MoCo₂ (Fd3̄m); PBEsol; unit-cell volume 278.9 Å³; number of atoms in the cell 24